{"formula": "Pb4CdS4Te", "sg": "I4/m", "xc": "r2SCAN meta-GGA", "unit cell volume [Å³]": 543.3, "number of atoms in the cell": 20, "volume per atom [Å³]": 27.16}
{"formula": "hcp gadolinium", "xc": "vdW-DF-cx", "conventional cell volume (2 atoms) [Å³]": 61.80}
{"formula": "ordered Ba0.5Ca0.5SnO3", "sg": "P4/mmm", "xc": "r2SCAN meta-GGA", "conventional cell volume (10 atoms) [Å³]": 135.1, "volume per atom [Å³]": 13.51}
{"formula": "CaAgAs", "sg": "F-43m", "xc": "PET-OMat-S (machine-learned potential)", "unit cell volume (Z = 4) [Å³]": 286.4}
{"formula": "Pt2Al", "sg": "Pnma", "xc": "mBEEF", "volume of the conventional unit cell [Å³]": 169.0, "number of formula units Z": 4}
{"formula": "Ba3NbVO7(O2)", "sg": "P1", "xc": "r2SCAN meta-GGA", "unit cell volume [Å³]": 218.4, "number of atoms in the cell": 14, "volume per atom [Å³]": 15.60}
{"formula": "Ba2LaMnSe5", "sg": "Cmc21", "xc": "r²SCAN+rVV10", "volume of the unit cell [Å³]": 1084, "number of atoms in the cell": 36, "volume per atom [Å³]": 30.12}
{"formula": "Ta2O5", "sg": "Pmmn", "xc": "r²SCAN+rVV10", "volume of the unit cell [Å³]": 192.3, "number of formula units Z": 2, "volume per atom [Å³]": 13.74}
{"formula": "BaSn3S4", "sg": "Pm", "xc": "r²SCAN+rVV10", "unit cell volume [Å³]": 211.2, "number of atoms in the cell": 8}
{"formula": "Al6GaP3As4", "sg": "R3m", "xc": "SCAN+rVV10", "unit cell volume (hexagonal axes, 42 atoms) [Å³]": 909.2}
{"formula": "ScMg2NiAl2", "sg": "Cmcm", "xc": "DFT (PBE)", "volume of the unit cell (Z = 4) [Å³]": 439.7, "volume per atom [Å³]": 18.32}
{"formula": "La2Bi", "sg": "I4/mmm", "xc": "r2SCAN meta-GGA", "unit-cell volume (Z = 4) [Å³]": 412.2}
{"formula": "Cu4Sn", "sg": "R-3m", "xc": "HSE06 hybrid DFT", "volume of the unit cell (hexagonal axes) [Å³]": 227.3, "number of formula units Z": 3}
{"formula": "Y5Ge3", "sg": "P63/mcm", "xc": "r2SCAN meta-GGA", "cell volume V (16 atoms) [Å³]": 402.7}
{"formula": "titanium monoselenide", "sg": "P-6m2", "xc": "r2SCAN meta-GGA", "cell volume V (Z = 1) [Å³]": 34.20}
{"formula": "TaVO5", "sg": "P21/m", "xc": "PET-OMAD-S (machine-learned potential)", "cell volume V (Z = 2) [Å³]": 179.3}
{"formula": "monoclinic zirconia", "xc": "vdW-DF-C09", "unit-cell volume [Å³]": 139.1, "number of atoms in the cell": 12}
{"formula": "indium suboxide", "sg": "Pn-3m", "xc": "PET-OMAD-S (machine-learned potential)", "unit cell volume (6 atoms) [Å³]": 128.6}
{"formula": "LuPtBi", "sg": "P4/nmm", "xc": "DFT (PBEsol)", "cell volume V (6 atoms) [Å³]": 151.0}
{"formula": "FeMo5Ge2", "sg": "P-4m2", "xc": "HSE06 hybrid DFT", "volume of the conventional unit cell [Å³]": 116.9, "number of formula units Z": 1}
{"formula": "La2Ag3Al", "sg": "Cm", "xc": "r2SCAN meta-GGA", "unit cell volume [Å³]": 290.9, "number of formula units Z": 2, "volume per atom [Å³]": 24.24}
{"formula": "rubidium hexafluorozirconate", "sg": "P-3m1", "xc": "PBE+D3", "cell volume V [Å³]": 160.3, "number of formula units Z": 1}
{"formula": "Zn2Al2O5", "sg": "P63/mmc", "xc": "DFT (PBEsol)", "unit cell volume (Z = 2) [Å³]": 184.1}
{"formula": "Ag2Hf2NbPO10", "sg": "C2", "xc": "DFT (PBEsol)", "unit cell volume (Z = 2) [Å³]": 461.5}
{"formula": "AlAg", "sg": "P4/mmm", "xc": "EAM (force field)", "cell volume V [Å³]": 33.48, "number of formula units Z": 1}
{"formula": "ScAg2Al", "sg": "Fm-3m", "xc": "PET-OMAD-S (machine-learned potential)", "conventional cell volume (16 atoms) [Å³]": 275.6}
{"formula": "BeCdSn2As4", "sg": "I-42m", "xc": "HSE06+D3", "unit cell volume [Å³]": 381.8, "number of formula units Z": 2}
{"formula": "Zr3MoSi2Ge2", "sg": "Pmm2", "xc": "r2SCAN meta-GGA", "cell volume (Z = 1) [Å³]": 143.1, "volume per atom [Å³]": 17.88}
{"formula": "ordered Hf0.5ZrTi0.5N", "sg": "Amm2", "xc": "SevenNet-l3i5 (machine-learned potential)", "conventional cell volume [Å³]": 182.3, "number of atoms in the cell": 12}
{"formula": "Pb2SbVO6", "sg": "Pmm2", "xc": "DFT (PBEsol)", "unit cell volume [Å³]": 132.3, "number of formula units Z": 1}
{"formula": "MoTeO5", "sg": "P21", "xc": "r²SCAN+rVV10", "unit cell volume [Å³]": 208.2, "number of atoms in the cell": 14}
{"formula": "Zr2Zn3Al3", "sg": "Pmmm", "xc": "r2SCAN meta-GGA", "volume of the unit cell (Z = 1) [Å³]": 132.9}